Calculated properties

crystal  theory  remark  vibrational entropy at room temperature [k_B per atom]  zero-point vibrational energy (ZPVE) [meV/atom]
Te57Ge37Ga6 glass  r²SCAN+rVV10  a learned potential made the glass  5.51  20.8
Ta2O5–TiO2 glass (46 mol% Ta2O5, 54 mol% TiO2)  r²SCAN+rVV10  a learned potential made the glass  2.33  72.8
Se46Ge40In14 glass  r²SCAN+rVV10  a learned potential made the glass  4.91  25.4
SiO2–CaO glass (66 mol% SiO2, 34 mol% CaO)  r²SCAN+rVV10  a learned potential made the glass  1.96  91.8